Calculated properties

When monoclinic Ba2ZnSi2S7 (#15) (at 600 K) is calculated with r²SCAN+rVV10, the phonon thermal conductivity is 1.1 W/(m·K), the isotopically pure lattice thermal conductivity is 1.1 W/(m·K), the κ_lat (grain size 100 nm) is 0.83 W/(m·K), the lattice thermal diffusivity (D_lat) is 0.68 mm²/s, the isochoric heat capacity Cv is 1.59 MJ/(m³ K) and the Cv-weighted anharmonic phonon linewidth as % of frequency is 5.0.

We ran DFT (r2SCAN) on tetragonal HfSnO4 (#119) (at 300 K) and found that its κ_lat (a axis) is 25 W/(m·K), its κL along b is 25 W/(m·K) and its LTC along the c-axis is 12 W/(m·K).

We ran DFT (r2SCAN) on monoclinic RbNdW2O8 (#15) (at 600 K) and found that its phonon thermal conductivity is 1.7 W/(m·K), its isotopically pure lattice thermal conductivity is 1.7 W/(m·K), its κ_lat (grain size 100 nm) is 1.5 W/(m·K), its lattice thermal diffusivity (D_lat) is 0.62 mm²/s, its isochoric heat capacity Cv is 2.71 MJ/(m³ K) and its Cv-weighted anharmonic phonon linewidth as % of frequency is 3.8.

When monoclinic Ag2CdSiTe3Se (#8) (at 300 K) is calculated with r²SCAN+rVV10, the κ_lat (a axis) is 0.63 W/(m·K), the κL along b is 0.60 W/(m·K) and the LTC along the c-axis is 0.50 W/(m·K).

When zircon-type YAsO4 (I41/amd) (at 300 K) is calculated with DFT (r2SCAN), the phonon thermal conductivity is 13 W/(m·K), the isotopically pure lattice thermal conductivity is 13 W/(m·K), the κ_lat (grain size 100 nm) is 8.9 W/(m·K), the lattice thermal diffusivity (D_lat) is 5.8 mm²/s, the isochoric heat capacity Cv is 2.32 MJ/(m³ K) and the Cv-weighted anharmonic phonon linewidth as % of frequency is 1.2.

When orthorhombic DyCrO3 (at 300 K) is calculated with r²SCAN+U, the κ_lat (a axis) is 9.9 W/(m·K), the κL along b is 9.1 W/(m·K) and the LTC along the c-axis is 9.3 W/(m·K).

When Cu2HgSiTe3Se (Cm) (at 300 K) is calculated with r²SCAN+rVV10, the phonon thermal conductivity is 1.7 W/(m·K), the isotopically pure lattice thermal conductivity is 1.7 W/(m·K), the κ_lat (grain size 100 nm) is 1.0 W/(m·K), the lattice thermal diffusivity (D_lat) is 1.2 mm²/s, the isochoric heat capacity Cv is 1.50 MJ/(m³ K) and the Cv-weighted anharmonic phonon linewidth as % of frequency is 3.1.

When rhombohedral SnP2Se3S3 (#146) (at 300 K) is calculated with r²SCAN+rVV10, the phonon thermal conductivity is 3.3 W/(m·K), the isotopically pure lattice thermal conductivity is 3.4 W/(m·K), the κ_lat (grain size 100 nm) is 1.9 W/(m·K), the lattice thermal diffusivity (D_lat) is 2.2 mm²/s, the isochoric heat capacity Cv is 1.49 MJ/(m³ K) and the Cv-weighted anharmonic phonon linewidth as % of frequency is 1.4.

We ran r²SCAN+U on rhombohedral MnZr(BO3)2 (#148) (at 600 K) and found that its κ_lat (a axis) is 3.8 W/(m·K), its κL along b is 3.8 W/(m·K) and its LTC along the c-axis is 2.7 W/(m·K).

When rhombohedral Ti2FeNiSb2 (#160) (at 600 K) is calculated with DFT (r2SCAN), the κ_lat (a axis) is 8.2 W/(m·K), the κL along b is 8.2 W/(m·K) and the LTC along the c-axis is 8.1 W/(m·K).

When orthorhombic Ni3CoF8 (#21) (at 300 K) is calculated with r²SCAN+U, the phonon thermal conductivity is 6.3 W/(m·K), the isotopically pure lattice thermal conductivity is 6.4 W/(m·K), the κ_lat (grain size 100 nm) is 4.5 W/(m·K), the lattice thermal diffusivity (D_lat) is 2.3 mm²/s, the isochoric heat capacity Cv is 2.81 MJ/(m³ K) and the Cv-weighted anharmonic phonon linewidth as % of frequency is 2.0.

When monoclinic Ca3Ga2P4 (#15) (at 600 K) is calculated with DFT (r2SCAN), the κ_lat (a axis) is 1.1 W/(m·K), the κL along b is 1.2 W/(m·K) and the LTC along the c-axis is 1.0 W/(m·K).

We ran r²SCAN+rVV10 on PbFCl-type BaHBr (at 300 K) and found that its phonon thermal conductivity is 3.5 W/(m·K), its isotopically pure lattice thermal conductivity is 3.6 W/(m·K), its κ_lat (grain size 100 nm) is 2.8 W/(m·K), its lattice thermal diffusivity (D_lat) is 2.8 mm²/s, its isochoric heat capacity Cv is 1.28 MJ/(m³ K) and its Cv-weighted anharmonic phonon linewidth as % of frequency is 2.1.

When tetragonal GaZrSbO6 (#102) (at 600 K) is calculated with DFT (r2SCAN), the phonon thermal conductivity is 5.3 W/(m·K), the isotopically pure lattice thermal conductivity is 5.4 W/(m·K), the κ_lat (grain size 100 nm) is 4.2 W/(m·K), the lattice thermal diffusivity (D_lat) is 1.6 mm²/s, the isochoric heat capacity Cv is 3.31 MJ/(m³ K) and the Cv-weighted anharmonic phonon linewidth as % of frequency is 4.0.

We ran r²SCAN+rVV10 on orthorhombic BaAu2SiS4 (#23) (at 300 K) and found that its κ_lat (a axis) is 2.7 W/(m·K), its κL along b is 0.73 W/(m·K) and its LTC along the c-axis is 1.4 W/(m·K).

When tetragonal Ag2MgSiSe4 (#121) (at 300 K) is calculated with r²SCAN+rVV10, the κ_lat (a axis) is 0.76 W/(m·K), the κL along b is 0.76 W/(m·K) and the LTC along the c-axis is 0.47 W/(m·K).